First-principles data

We ran r2SCAN + SOC on electrons in CsLi(NH2)2 (space group P6222) and found that its Seebeck coefficient at 600 K and a carrier concentration of 1e+18 cm⁻³ is -487 μV/K, its Seebeck coefficient at 600 K and a carrier concentration of 1e+19 cm⁻³ is -292 μV/K and its Seebeck coefficient at 600 K and a carrier concentration of 1e+20 cm⁻³ is -121 μV/K.
When hole-type charge carriers in Ca$_5$Ga$_2$As$_6$ (space group Pbam) is calculated with r2SCAN + SOC (remark: The undoped crystal's own electrons and holes change the coefficient by 10 μV/K or more up to 10¹⁹ per cm³ at 600 K and up to 10²⁰ at 900 K, and the second set's often at heavier doping and lower temperature too. Those values, of which some even have their sign reversed, hang on the gap, and on giving electrons and holes the same relaxation time. r2SCAN usually makes a gap too narrow. HSE06 gives these bands a gap of 0.69 eV), the Seebeck coefficient at 600 K and a carrier concentration of 1e+18 cm⁻³ is 26 μV/K, the Seebeck coefficient at 600 K and a carrier concentration of 1e+19 cm⁻³ is 347 μV/K, the Seebeck coefficient at 600 K and a carrier concentration of 1e+20 cm⁻³ is 212 μV/K and the Seebeck coefficient at 600 K and a carrier concentration of 1e+21 cm⁻³ is 28 μV/K.
We ran HSE06 + SOC on holes in 6H-SiC (space group P63mc) and found that its Seebeck coefficient at 600 K and a carrier concentration of 1e+18 cm⁻³ is 682 μV/K, its Seebeck coefficient at 600 K and a carrier concentration of 1e+19 cm⁻³ is 484 μV/K, its Seebeck coefficient at 600 K and a carrier concentration of 1e+20 cm⁻³ is 287 μV/K and its Seebeck coefficient at 600 K and a carrier concentration of 1e+21 cm⁻³ is 111 μV/K.
When electron transport in PtSiSb (space group Pbca) is calculated with r2SCAN + SOC (remark: The undoped crystal's own electrons and holes change the coefficient by 10 μV/K or more up to 10¹⁸ per cm³ at 300 K, up to 10²⁰ at 600 K and up to 10²⁰ at 900 K, and the second set's often at heavier doping and lower temperature too. Those values, of which some even have their sign reversed, hang on the gap, and on giving electrons and holes the same relaxation time. HSE06 gives these bands a gap of 0.40 eV), the Seebeck coefficient at 600 K and a carrier concentration of 1e+18 cm⁻³ is 149 μV/K, the Seebeck coefficient at 600 K and a carrier concentration of 1e+19 cm⁻³ is 6 μV/K, the Seebeck coefficient at 600 K and a carrier concentration of 1e+20 cm⁻³ is -179 μV/K and the Seebeck coefficient at 600 K and a carrier concentration of 1e+21 cm⁻³ is -92 μV/K.
We ran HSE06 + SOC on hole-type charge carriers in dolomite-type SrSn(BO$_3$)$_2$ (space group R$\bar{3}$) and found that its Seebeck coefficient at 600 K and a carrier concentration of 1e+18 cm⁻³ is 828 μV/K, its Seebeck coefficient at 600 K and a carrier concentration of 1e+19 cm⁻³ is 629 μV/K, its Seebeck coefficient at 600 K and a carrier concentration of 1e+20 cm⁻³ is 431 μV/K and its Seebeck coefficient at 600 K and a carrier concentration of 1e+21 cm⁻³ is 236 μV/K.
When holes in Y2GeNbN5 (space group Cmc21) is calculated with r2SCAN + SOC (remark: The undoped crystal's own electrons and holes change the coefficient by 10 μV/K or more up to 10¹⁸ per cm³ at 600 K and up to 10¹⁹ at 900 K, and the second set's often at heavier doping and lower temperature too. Those values, of which some even have their sign reversed, hang on the gap, and on giving electrons and holes the same relaxation time. r2SCAN usually makes a gap too narrow. HSE06 gives these bands a gap of 1.09 eV), the Seebeck coefficient at 600 K and a carrier concentration of 1e+18 cm⁻³ is 518 μV/K, the Seebeck coefficient at 600 K and a carrier concentration of 1e+19 cm⁻³ is 401 μV/K, the Seebeck coefficient at 600 K and a carrier concentration of 1e+20 cm⁻³ is 219 μV/K and the Seebeck coefficient at 600 K and a carrier concentration of 1e+21 cm⁻³ is 92 μV/K.
When hole-type charge carriers in In$_2$Te$_2$Se (space group I4$_1$md) is calculated with HSE06 + SOC, the Seebeck coefficient at 600 K and a carrier concentration of 1e+18 cm⁻³ is 564 μV/K, the Seebeck coefficient at 600 K and a carrier concentration of 1e+19 cm⁻³ is 370 μV/K, the Seebeck coefficient at 600 K and a carrier concentration of 1e+20 cm⁻³ is 207 μV/K and the Seebeck coefficient at 600 K and a carrier concentration of 1e+21 cm⁻³ is 93 μV/K.
We ran r2SCAN + SOC on electron transport in As$_2$Te$_3$O$_{11}$ (space group P$\bar{1}$) and found that its Seebeck coefficient at 600 K and a carrier concentration of 1e+18 cm⁻³ is -630 μV/K, its Seebeck coefficient at 600 K and a carrier concentration of 1e+19 cm⁻³ is -432 μV/K, its Seebeck coefficient at 600 K and a carrier concentration of 1e+20 cm⁻³ is -237 μV/K and its Seebeck coefficient at 600 K and a carrier concentration of 1e+21 cm⁻³ is -84 μV/K.
When hole-type charge carriers in CaSeF$_6$ (space group R$\bar{3}$) is calculated with r2SCAN + SOC, the Seebeck coefficient at 600 K and a carrier concentration of 1e+18 cm⁻³ is 799 μV/K, the Seebeck coefficient at 600 K and a carrier concentration of 1e+19 cm⁻³ is 601 μV/K, the Seebeck coefficient at 600 K and a carrier concentration of 1e+20 cm⁻³ is 402 μV/K and the Seebeck coefficient at 600 K and a carrier concentration of 1e+21 cm⁻³ is 206 μV/K.
When electron transport in TaSbO$_5$ (space group C2/c) is calculated with r2SCAN + SOC, the Seebeck coefficient at 600 K and a carrier concentration of 1e+18 cm⁻³ is -609 μV/K, the Seebeck coefficient at 600 K and a carrier concentration of 1e+19 cm⁻³ is -412 μV/K, the Seebeck coefficient at 600 K and a carrier concentration of 1e+20 cm⁻³ is -224 μV/K and the Seebeck coefficient at 600 K and a carrier concentration of 1e+21 cm⁻³ is -89 μV/K.
When electrons in Cu2ZnSnTe2Se2 (space group Fmm2) is calculated with r2SCAN + SOC (remark: The undoped crystal's own electrons and holes change the coefficient by 10 μV/K or more up to 10²⁰ per cm³ at 300 K, up to 10²⁰ at 600 K and up to 10²⁰ at 900 K, and the second set's often at heavier doping and lower temperature too. Those values, of which some even have their sign reversed, hang on the overlap, and on giving electrons and holes the same relaxation time. r2SCAN can close a real gap. HSE06 gives these bands a gap of 0.19 eV), the Seebeck coefficient at 600 K and a carrier concentration of 1e+18 cm⁻³ is 12 μV/K, the Seebeck coefficient at 600 K and a carrier concentration of 1e+19 cm⁻³ is 7 μV/K, the Seebeck coefficient at 600 K and a carrier concentration of 1e+20 cm⁻³ is -42 μV/K and the Seebeck coefficient at 600 K and a carrier concentration of 1e+21 cm⁻³ is -45 μV/K.
We ran r2SCAN + SOC on electron transport in lithium niobite (space group R3m) and found that its Seebeck coefficient at 600 K and a carrier concentration of 1e+18 cm⁻³ is -818 μV/K, its Seebeck coefficient at 600 K and a carrier concentration of 1e+19 cm⁻³ is -620 μV/K, its Seebeck coefficient at 600 K and a carrier concentration of 1e+20 cm⁻³ is -422 μV/K and its Seebeck coefficient at 600 K and a carrier concentration of 1e+21 cm⁻³ is -228 μV/K.